We ran SevenNet-0 (machine-learned potential) on TiSiO4 (space group Cmmm) and found that its volume of the conventional unit cell (Z = 2) is 111.9 Å³ and its volume per atom is 9.324 Å³.
We ran MACE-MPA-0 (machine-learned potential) on tetragonal AgZr₂ (space group I4/mmm, no. 139) and found that its cell volume V is 128.9 Å³ and its number of atoms in the cell is 6.
We ran r2SCAN+U on monoclinic Cu₈MnAl₁₅O₃₂ (space group C2/m, no. 12) and found that its cell volume (Z = 2) is 1055 Å³.
We ran HSE on Ni3FeAl4 (space group P4/mmm) and found that its unit cell volume is 93.14 Å³ and its number of formula units Z is 1.
We ran r2SCANh on rhombohedral MgCdO₂ (space group R3̄m, no. 166) and found that its unit cell volume (hexagonal axes) is 133.0 Å³, its number of atoms in the cell is 12 and its volume per atom is 11.08 Å³.
We ran r²SCAN on hexagonal Ca₄ZnSi₇ (space group P6̄m2, no. 187) and found that its cell volume V is 245.8 Å³ and its number of atoms in the cell is 12.
When monoclinic Au₃Zn₂Cu₆ (space group C2/m, no. 12) is calculated with GGA-PBEsol, the unit cell volume (Z = 2) is 292.9 Å³.
When tetragonal Ti₂Ag (space group I4/mmm, no. 139) is calculated with r²SCAN, the unit-cell volume (Z = 2) is 102.5 Å³.
We ran r²SCAN on Zr2In (space group Cmmm) and found that its cell volume is 269.3 Å³ and its number of atoms in the cell is 12.
We ran GGA-PBE on Ni3S4 (space group P-3m1) and found that its unit cell volume (7 atoms) is 125.0 Å³.
We ran r²SCAN on Lu2OF4 (space group Pmma) and found that its conventional cell volume (14 atoms) is 223.3 Å³.
When tetragonal Li₂UO₄ (space group I4/mmm, no. 139) is calculated with GGA-PBEsol, the volume of the conventional unit cell (Z = 2) is 193.9 Å³.
We ran GGA-PBEsol on trigonal In₂NSb (space group P3m1, no. 156) and found that its unit cell volume is 175.2 Å³, its number of atoms in the cell is 8 and its volume per atom is 21.90 Å³.
When TiNb2Au9 (space group P-3m1) is calculated with GGA-PBEsol, the unit cell volume (Z = 1) is 208.1 Å³.
When cubic Tl₂SiF₆ (space group Fm3̄m, no. 225) is calculated with r²SCAN, the conventional cell volume (Z = 4) is 601.9 Å³.
When rhombohedral In₄Ga₂Bi₃ (space group R3̄m, no. 166) is calculated with r²SCAN, the unit cell volume (hexagonal axes, Z = 3) is 729.3 Å³ and the volume per atom is 27.01 Å³.
We ran r2SCAN+U on Na4CuO3 (space group Cc) and found that its volume of the conventional unit cell is 461.1 Å³, its number of formula units Z is 4 and its volume per atom is 14.41 Å³.
We ran Stillinger-Weber (force field) on monoclinic Zn₂HgS₂Se (space group Cm, no. 8) and found that its cell volume V is 271.4 Å³ and its number of formula units Z is 2.
When TaWTe8 (space group P422) is calculated with GGA-PBE, the unit-cell volume (10 atoms) is 303.4 Å³.
We ran rSCAN on rocksalt CuO and found that its volume of the unit cell is 74.05 Å³ and its number of formula units Z is 4.
When BaNb5O8 (space group P4/m) is calculated with r²SCAN, the conventional cell volume (Z = 1) is 180.6 Å³.
We ran r²SCAN on orthorhombic Ta₅NbN₁₀ (space group Amm2, no. 38) and found that its cell volume V (32 atoms) is 409.3 Å³.
We ran GGA-PBEsol on Hf3Ge2 (space group P4/mbm) and found that its volume of the unit cell is 183.2 Å³, its number of formula units Z is 2 and its volume per atom is 18.32 Å³.
We ran MACE-MPA-0 (machine-learned potential) on half-Heusler DyNiSb and found that its unit cell volume is 257.6 Å³ and its number of formula units Z is 4.